Computed values

CrCl2F (space group Immm, orthorhombic)
functional: r2SCAN+rVV10
theoretical band-gap energy: 2.38 eV